First-principles data

Task: estimate the HISS result for Ga2S3SeTl2 in R3m, #160.
Answer: computed smallest direct gap 1.088 eV

Q: What does r²SCAN+D3(BJ) give for C2Br3N in P21/c (at 1.5 GPa)?
A: The computed smallest direct gap is 3.438 eV.

Task: estimate the r²SCAN50+SOC result for cesium cadmium thallium chloride (CsCdTlCl6) in P312, #149 (+1.5% biaxial strain in the (0001) plane, other dimensions held).
Answer: computed smallest direct gap 6.457 eV

Q: What does LC-ωPBE give for Sc3AlN4 in Pm-3m (at 4 GPa)?
A: The computed smallest direct gap is 6.292 eV.

Task: estimate the r²SCAN0 result for C4FeO4 in Ibam, #72 (+1% uniaxial strain along [100]).
Answer: computed smallest direct gap 4.247 eV

Task: estimate the HISS+SOC result for In2Al5P7 in I-4m2.
Answer: computed smallest direct gap 2.402 eV

Q: What does AK13 give for Mg2Se4TeZn3 in Imm2, #44 (at 2 GPa)?
A: The computed smallest direct gap is 2.985 eV.

Task: estimate the HSE06 result for sodium iridium telluride (NaIrTe2) in P6_3/mmc, #194 (+0.75% biaxial strain in the (0001) plane).
Answer: computed smallest direct gap 1.213 eV, energy difference ΔE with respect to the unstrained lattice 1.271 meV atom⁻¹ and average in-plane stress (σ_xx + σ_yy)/2 (tensile > 0) 1.039 GPa

Task: estimate the optB88-vdW result for tungsten molybdenum selenide (W2MoSe6) in P-6m2, #187 (at 1 GPa).
Answer: computed smallest direct gap 1.327 eV

Q: What does SCAN+rVV10 give for BiCa3Na3Sb2 in P-62m, #189 (on the lattice of Na3Sr3Sb2Bi)?
A: The computed smallest direct gap is 0.769 eV.

Task: estimate the r²SCAN result for Ga2In2SSe3 in Fmm2, #42 (remark: doubtful: the gap is so narrow that the bands may be crossed or inverted).
Answer: computed smallest direct gap 0.102 eV

Task: estimate the HSE06 result for sodium lithium yttrium phosphide (NaLi2YP2) in P-3m1, #164.
Answer: computed smallest direct gap 2.088 eV and harmonic mean of the directional hole effective masses 0.314 m_0

Q: What does PBEsol0 give for HgSe2Te4Zn5 in P3m1, #156?
A: The computed smallest direct gap is 1.340 eV.

Task: estimate the HSE06+D3 result for GaCl in C2/m (+3.6% shear strain between [100] and [010]).
Answer: computed smallest direct gap 1.464 eV, energy difference ΔE with respect to the unstrained lattice 1.666 meV atom⁻¹ and shearing stress (τ) 0.521 GPa

Task: estimate the r²SCAN result for copper cadmium gallium sulfide (CuCdGaS3) in Cm, #8.
Answer: computed smallest direct gap 0.566 eV

Q: What does MS-B86bl give for HgF2 in P42/mnm?
A: The computed smallest direct gap is 0.543 eV.

Task: estimate the TPSSh result for Mg3Pb2S4Se2Zn in P1, #1.
Answer: computed smallest direct gap 2.702 eV

Q: What does TASK give for lanthanum indium sulfide (LaInS2) in R-3m, #166 (+3% biaxial strain in the (0001) plane)?
A: The computed smallest direct gap is 3.201 eV.

Task: estimate the r²SCAN50 result for stannite-type Cu2HgSiTe4 (+1% uniaxial strain along [100]).
Answer: computed smallest direct gap 2.945 eV

Q: What does HSE06 give for Be4Cd2Se3Te3 in P3m1, #156 (+1.6% biaxial strain in the (0001) plane)?
A: The computed smallest direct gap is 1.410 eV, the energy difference ΔE with respect to the unstrained lattice is 3.805 meV atom⁻¹ and the average in-plane stress (σ_xx + σ_yy)/2 (tensile > 0) is 1.659 GPa.

Q: What does r²SCAN+D3(BJ) give for a two-dimensional structure of InO3Sb in R-3, #148 (2 layers)?
A: The computed smallest direct gap is 3.575 eV.

Q: What does HISS+SOC give for strontium cadmium lead telluride (Sr2CdPbTe4) in P2/m, #10?
A: The computed smallest direct gap is 1.897 eV.

Q: What does PBE0 give for MoPt2Se5Te in Cm, #8?
A: The computed smallest direct gap is 1.026 eV.

Q: What does RS-DDH give for C2N2O6S2 in C2/c, #15 (at 6 GPa)?
A: The computed smallest direct gap is 6.687 eV.